First-principles data

HSE06+SOC predicts that the interface of AlxGa1−xN (x = 0.75) with InxAl1−xN (x = 0.125) on AlN(10−10) has a CBO (In0.125Al0.875N relative to Al0.75Ga0.25N) of -0.388 eV, a calculated Eg(Al0.75Ga0.25N) of 4.989 eV and a calculated Eg(In0.125Al0.875N) of 4.607 eV.

r2SCAN predicts that Pb3Zn3WO6(PO4)2 (space group P321) has a maximum e33 over all directions of 0.60 C/m², a largest longitudinal piezoelectric modulus d of 9.3 pC/N, a highest shear-mode piezoelectric charge coefficient of 18.7 pC/N, a magnitude of the piezoelectric charge constant under hydrostatic pressure of 0.0 pC/N, a maximum g33 over all directions of 42.2 mV m/N and a largest electromechanical coupling k_t² of 1.4 %.

r²SCAN+U predicts that Ba2CoInO5 (space group P21) (remark: without LO-TO splitting) has a highest-frequency Γ mode without LO–TO splitting of 708 cm^-1.

HSEsol gives WC-type NbN a near-Fermi-level density of states (DOS, window half-width ≈ 0.4 eV) of 0.058 states/eV per atom.

G₀W₀@HSE06 predicts that tetragonal BiOCl (r2SCAN+rVV10 optimized structure) has a calculated direct gap Eg^dir of 4.65 eV. Experimentally, it has a smallest direct gap of 3.5 eV (298 K, optical absorption).

revPBE predicts that CsErZnSe3 (space group Cmcm) has an enthalpy of formation of -1.4 eV per atom.

PET-OMat-S (machine-learned potential) gives Cr5Ir (space group P4/mmm) a B0 of 213 GPa.

r²SCAN+rVV10 gives La4Te3S (space group R-3m) a modulus of rigidity of 29 GPa and a modulus of elasticity in tension of 75 GPa.